Calculated properties

cubic RhPSe [P2_13], bromine on the selenium site (BrSe), under the most favorable growth conditions for the defect; r²SCAN with HSE06 band edges (remark: further charges may be stable); formation energy (EF = Eg/2) 1.75 eV
M'-YTaO4 [P2/c], Ta vacancy, in the growth that favours it most; r²SCAN with HSE06 band edges; formation energy (EF = Eg/2) 4.76 eV
orthorhombic Ba2CaBi2 [Cmc2_1], potassium on the barium site (KBa), 4a site, fractional coordinates 0, 0.04, 0, growth limit where the defect forms most readily; r²SCAN+rVV10 with HSE06 band edges; formation energy (EF = Eg/2) 0.69 eV
Li3DySb2 [P-3m1], Dy vacancy, in the growth that favours it most; r²SCAN with HSE06 band edges (remark: further charges may be stable); formation energy (EF = Eg/2) 1.10 eV